Computed values

titanium digermanide [P6₂22, no. 180] | r²SCAN | unit-cell volume (Z = 3): 142.1 Å³
Cd1 Hg1 Se1 Te1 [Cc, no. 9] | r2SCAN+rVV10 | unit cell volume (16 atoms): 504.6 Å³
Ca1 Cu1 La2 [P4mm, no. 99] | GGA-PBEsol | unit cell volume: 114.6 Å³ | number of formula units Z: 1
hcp Hf [P63/mmc] | DFT-LDA | unit cell volume (2 atoms): 41.74 Å³
Cu1 Ni1 Ta1 [P-6m2, no. 187] | PET-OMat-S (machine-learned potential) | cell volume V (Z = 1): 40.23 Å³
Ga1 In3 Se2 Y4 [Pm, no. 6] | GGA-PBEsol | cell volume V: 239.8 Å³ | number of formula units Z: 1
CoPtNi2Cu4 [I4mm] | PET-OMat-S (machine-learned potential) | volume of the conventional unit cell: 191.5 Å³ | number of atoms in the cell: 16
Br3 Cl1 I8 [P1, no. 1] | rVV10 | unit cell volume (12 atoms): 466.7 Å³
CsRh10Al8Te2 [P4/mmm] | r²SCAN | unit cell volume: 352.4 Å³ | number of atoms in the cell: 21
Be1 C1 N2 W2 [R3m, no. 160] | r²SCAN | unit cell volume (hexagonal axes, 18 atoms): 169.7 Å³
Al3 Nd1 Zn1 [I4mm, no. 107] | r²SCAN | volume of the conventional unit cell: 195.5 Å³ | number of atoms in the cell: 10
B2 ZrRu | SCAN | volume of the conventional unit cell: 34.50 Å³ | number of atoms in the cell: 2